Crystal; Symmetry; Theory; Scattering efficiency of the strongest Raman line between 1800 and 2800 cm⁻¹ [10⁻⁹ per cm and steradian]
orthorhombic KLiC2; #62; r2SCAN+rVV10; 252.3